BaTeO₄ (Pbcn, no. 60) by r²SCAN -> energy above hull (E_hull) 0.0 meV per atom, cohesive energy 4.56 eV per atom, ρ 5.28 g/cm3, formation energy with SOC -1.937 eV per atom
SrNa₅Br₇ (Cmcm, no. 63) by r2SCAN+rVV10 -> energy above hull (E_hull) 9 meV per atom, cohesive energy 3.32 eV per atom, ρ 3.59 g/cm3
VSiO₃ (C2/c, no. 15) by r2SCAN+U -> energy above hull (E_hull) 19 meV per atom, ρ 4.01 g/cm3
RuCa₂H₆ (Fm3̄m, no. 225) by r²SCAN -> energy above hull (E_hull) 0.0 meV per atom, cohesive energy 3.43 eV per atom, ρ 3.35 g/cm3 [measured: density = 3.32 g/cm³ (fluorite-type metal lattice)]
Ba5Nb3O3F20 (P63/m) by r²SCAN -> energy above hull (E_hull) 52 meV per atom, cohesive energy 5.47 eV per atom, ρ 4.83 g/cm3
NpTlCs₂Br₆ (Pmmn, no. 59) by r2SCAN+U -> energy above hull (E_hull) 33 meV per atom, ρ 4.35 g/cm3
BaCu2Te2 (Fddd) by r2SCAN+rVV10 -> energy above hull (E_hull) 93 meV per atom, cohesive energy 3.89 eV per atom, ρ 6.43 g/cm3, formation energy with SOC -0.783 eV per atom
C₈H₁₆N₂O₂S₂ (P2₁/c, no. 14) by r2SCAN+rVV10 -> energy above hull (E_hull) 139 meV per atom, cohesive energy 4.27 eV per atom, ρ 1.38 g/cm3